Computed values

According to HSE06, Au5V in Cmmm, #65 has a theoretical band gap of 0.00 eV. According to HSE06+D3, InGeTe3 in P-31m has a theoretical band gap of 0.67 eV. At the HSE06 level, ZrTiV4Mo6 in C2/m shows a theoretical band gap of 0.00 eV. According to HSE06, Mn2Cu10Sb4S13 in I-42m, #121 has a theoretical band gap of 1.60 eV. According to OFR2, MoTa6 in I4/mmm, #139 (at 6 GPa) has a theoretical band gap of 0.00 eV. According to HSE06, PuBiNa2S4 in P2/m, #10 has a theoretical band gap of 2.29 eV. At the DD-RSH-CAM level, NaLiBe2Sb2 in P-3m1 (+3.6% uniaxial strain along [11-20], other dimensions held) shows a theoretical band gap of 1.10 eV. According to PBEsol, ordered Hf0.25Ti1.75TaFe in C2/m, #12 (remark: doubtful: it relaxed to a cell whose proportions differ from the given one's by over 8%) has a theoretical band gap of 0.00 eV. According to DD-RSH-CAM with spin-orbit coupling, Li3MoO4 in P-1 has a theoretical band gap of 2.85 eV. At the GW (G₀W₀@HSE06) level, ordered Sc0.75Al0.25N in Pm-3m, #221 (at 5 GPa) shows a theoretical band gap of 1.73 eV. At the mBEEF level, FeMn2As in F-43m, #216 (remark: doubtful) shows a theoretical band gap of 0.00 eV. According to HSE06, Mg3(PO4)2·22H2O in P-1, #2 has a theoretical band gap of 6.82 eV. At the HSEsol level, BaPd2Si in R-3m (on the lattice of BaPd2Ga) shows a theoretical band gap of 0.00 eV. At the HSE06 level, CdKRbH4 in Cmcm, #63 shows a theoretical band gap of 4.01 eV. According to r2SCAN, Zn5La2Ge in Cmcm, #63 has a theoretical band gap of 0.00 eV. According to r2SCAN0, CdBi2S4 in C2/m, #12 has a theoretical band gap of 3.01 eV.